With r2SCAN meta-GGA, we obtain for the Ta 4f core level of TaN [P-62m] (reference: tantalum, in space group 229) a Fermi-level-referenced binding energy (BE) of 24.19 eV, a ΔBE of 2.59 eV, a core-level shift in the initial-state approximation of 2.27 eV and a final-state relaxation component of ΔBE of 0.32 eV.
Calculations on the Ba 3d level in tetragonal BaAlGeF [P4/nmm, No. 129] (reference: barium, in space group 229) with r2SCAN meta-GGA yield a Fermi-level-referenced binding energy (BE) of 780.26 eV, a ΔBE of -0.24 eV, a core-level shift in the initial-state approximation of -1.39 eV and a final-state relaxation component of ΔBE of 1.15 eV.
With r2SCAN meta-GGA, we obtain for the Mn 2p core level of Mn4Al11 [P-1] (reference: ferromagnetic MnP, in space group 62) a Fermi-level-referenced binding energy (BE) of 638.30 eV, a ΔBE of -0.40 eV, a core-level shift in the initial-state approximation of -0.55 eV and a final-state relaxation component of ΔBE of 0.15 eV.
Calculations on the Nb 3d level in tetragonal Nb<sub>5</sub>GaSb<sub>2</sub> [I4/mcm, No. 140] (reference: niobium, in space group 229) with r2SCAN meta-GGA yield a Fermi-level-referenced binding energy (BE) of 203.23 eV, a ΔBE of 0.93 eV, a core-level shift in the initial-state approximation of 1.01 eV and a final-state relaxation component of ΔBE of -0.08 eV.
With HSE06 hybrid DFT, we obtain for the O 1s core level of antiperovskite Ba3SnO [Pm-3m] (remark: The crystal has few states at the Fermi level, so the lifted electron may raise that level in the supercell, and the energy with it. In r2SCAN such crystals' lines lay up to 0.8 eV above those with the electron taken out) a Fermi-level-referenced binding energy (BE) of 528.84 eV.
With r2SCAN meta-GGA, we obtain for the Zr 3d level in tetragonal Zr<sub>2</sub>Zn [I4/mmm, No. 139] (reference: zirconium, in space group 194) a Fermi-level-referenced binding energy (BE) of 178.91 eV, a ΔBE of 0.11 eV, a core-level shift in the initial-state approximation of 0.12 eV and a final-state relaxation component of ΔBE of -0.01 eV.
With r2SCAN meta-GGA, we obtain for the Ni 2p level in triclinic Ni<sub>7</sub>PtSi<sub>8</sub> [P-1, No. 2] (reference: NiAl, in space group 221) a Fermi-level-referenced binding energy (BE) of 853.55 eV, a ΔBE of 0.75 eV, a core-level shift in the initial-state approximation of 0.74 eV and a final-state relaxation component of ΔBE of 0.01 eV.
Calculations on the Cr 2p level in orthorhombic Cr<sub>2</sub>B<sub>3</sub> [Cmcm, No. 63] (reference: chromium, in space group 229) with r2SCAN meta-GGA yield a Fermi-level-referenced binding energy (BE) of 573.72 eV, a ΔBE of -0.54 eV, a core-level shift in the initial-state approximation of -0.11 eV and a final-state relaxation component of ΔBE of -0.43 eV.
Calculations on the Ni 2p core level of Y4Mg3Ni2 [P2/m] (reference: NiAl, in space group 221) with r2SCAN meta-GGA yield a Fermi-level-referenced binding energy (BE) of 852.50 eV, a ΔBE of -0.30 eV, a core-level shift in the initial-state approximation of -0.23 eV and a final-state relaxation component of ΔBE of -0.07 eV.
Calculations on the Mo 3d level in Chevrel phase TbMo<sub>6</sub>Se<sub>8</sub> (reference: molybdenum, in space group 229) with r2SCAN meta-GGA yield a Fermi-level-referenced binding energy (BE) of 227.36 eV, a ΔBE of -0.54 eV, a core-level shift in the initial-state approximation of -0.49 eV and a final-state relaxation component of ΔBE of -0.06 eV.
Calculations on the Au 4f7/2 level in tetragonal CaAu<sub>2</sub>Ge<sub>2</sub> [I4/mmm, No. 139] with HSE06 hybrid DFT yield a Fermi-level-referenced binding energy (BE) of 83.82 eV.
With r2SCAN meta-GGA, we obtain for the Cu 2p core level of YCu2Ge2 [I4/mmm] (reference: copper, in space group 225) a Fermi-level-referenced binding energy (BE) of 933.45 eV, a ΔBE of 0.75 eV, a core-level shift in the initial-state approximation of 0.73 eV and a final-state relaxation component of ΔBE of 0.02 eV.